{"formula": "SrIn2SnBi2", "sg": "Pmc21", "xc": "r2SCAN+rVV10", "theoretical band gap [eV]": 0.00}
{"formula": "Ba2CdSeO6", "sg": "Fm-3m", "xc": "r2SCANh", "volume [Å³/atom]": 13.6}
{"formula": "YCoC2", "sg": "No. 38", "xc": "r²SCAN", "stiffness coefficient c44 [GPa]": 148, "stiffness coefficient c55 [GPa]": 85.2, "stiffness coefficient c66 [GPa]": 86.7}
{"formula": "amorphous Y0.39Hf0.31Zr0.3O1.119N0.457", "xc": "r2SCAN+rVV10", "remark": "a learned potential made the glass; this method failed its lab check; its conductivities tend to be low", "κAF(300 K) [W/mK]": 0.869, "thermal diffusivity α at 300 K [mm²/s]": 0.368}
{"formula": "F-43m CdS(111)A on R-3m RbLaS2(0001), fit 2", "xc": "r2SCAN+rVV10 with HSE06 band edges", "band offset VBM(CdS) − VBM(RbLaS2) [eV]": 0.407, "band offset CBM(CdS) − CBM(RbLaS2) [eV]": -0.911}
{"formula": "Na2LiBi", "sg": "No. 194", "xc": "r2SCAN+rVV10 shifted to the HSE06 gap", "theoretical absorption onset relative to the band gap [eV]": 0.12, "energy at which direct absorption first reaches 10 per micrometre [eV]": 2.16, "direct absorption coefficient at 589 nm [per μm]": 8.4, "ideal solar cell efficiency η (thickness L = 0.5 μm, direct absorption) [%]": 14.6}
{"formula": "Mg2NiO3", "sg": "No. 164", "case": "at 300 K", "xc": "r2SCAN+U", "κL,a [W/mK]": 28, "b-axis lattice thermal conductivity [W/mK]": 28, "lattice thermal conductivity along the c axis [W/mK]": 19}
{"formula": "SrNi6In6", "sg": "No. 71", "xc": "r²SCAN", "free-carrier plasma energy without interband screening [eV]": 3.61, "lowest bare plasma energy over all polarisations [eV]": 2.59, "lowest plasmon energy [eV]": 12.54, "−ε′/ε″ (633 nm)": 0.33, "absorptance averaged over the solar spectrum in the opaque limit [%]": 38, "daylight transmission at 10 nm thickness [%]": 33}